Calculated properties

r²SCAN predicts that ordered NaIn0.75Al0.25S2 (space group #166) has a r2SCAN gap without SOC of 2.24 eV.
r²SCAN gives NiH6I2 (space group #12) a r2SCAN gap without SOC of 0.67 eV.
r²SCAN predicts that Pa2SrSe6 (space group #162) has a r2SCAN gap without SOC of 1.68 eV.
r²SCAN predicts that C16H16N2O2Pd (space group #14) has a r2SCAN gap without SOC of 2.23 eV.
r²SCAN predicts that scandium zirconate (space group #2) has a r2SCAN gap without SOC of 4.63 eV.
r²SCAN predicts that Nb2InF11 (space group #72) has a r2SCAN gap without SOC of 2.59 eV.
r²SCAN gives aluminum phosphate tridymite (space group #186) a r2SCAN gap without SOC of 6.05 eV. Experiment gives AlPO4 (phase not stated) an optical gap of 8.1 eV.
r²SCAN predicts that AlRbP2Se7 (space group #5) has a r2SCAN gap without SOC of 1.85 eV.
r²SCAN gives Cs6HBr5 (space group C2/m) a r2SCAN gap without SOC of 3.62 eV.
r²SCAN gives LaInP2O8 (space group #147) a r2SCAN gap without SOC of 4.83 eV.
r²SCAN gives CdIn2Cl2F2 (space group C2/m) a r2SCAN gap without SOC of 2.62 eV.
r²SCAN gives Na6O9Se2 (space group #225) a r2SCAN gap without SOC of 2.21 eV.